At the HSE03+SOC level, Mo4IrPt3 (space group Amm2) shows a unit-cell volume of 236.9 Å³, a number of formula units Z of 2 and a volume per atom of 14.80 Å³. According to MACE-MPA-0 (machine-learned potential), PtCu5 (space group C2/m, no. 12) has a unit-cell volume (Z = 2) of 152.7 Å³ and a volume per atom of 12.72 Å³. According to r2SCAN+rVV10, TlCrO2 (space group R-3m, no. 166) has a unit-cell volume (hexagonal axes) of 155.4 Å³, a number of formula units Z of 3 and a volume per atom of 12.95 Å³. According to r2SCAN+rVV10, Ni2TiTe3 (space group P21/m, no. 11) has a unit-cell volume (Z = 2) of 270.7 Å³.